- CdSnSiGeO7 (space group P1): SevenNet-0+D3(BJ) (machine-learned potential) unit cell volume 139.8 Å³, number of atoms in the cell 11, volume per atom 12.71 Å³